r2SCAN meta-GGA gives YMg₁₄Ga (P6̄m2, No. 187) a distance to the convex hull of 96 meV atom⁻¹, a cohesion energy of 1.94 eV atom⁻¹, a density of states at the Fermi level of 0.47 per eV per atom, a band-structure Sommerfeld coefficient γ_band of 17.9 mJ/(mol K²) and a density ρ of 2.26 g/cm^3. r2SCAN meta-GGA predicts that W₂Co₃Ir₃ (Pm, No. 6) has a distance to the convex hull of 50 meV atom⁻¹, a cohesion energy of 6.60 eV atom⁻¹, a density of states at the Fermi level of 0.49 per eV per atom, a band-structure Sommerfeld coefficient γ_band of 9.36 mJ/(mol K²), a density ρ of 17.62 g/cm^3 and a DFT+SOC formation energy of -0.162 eV atom⁻¹.